First-principles data

Formula, Space group, Case, Method, Frequency of the softest of the zone-centre optic and cell-doubling modes from r2SCAN with van der Waals interactions [cm^-1]
Cs2Na2BaSb2, R-3m, element: Ba, r2SCAN+rVV10, 23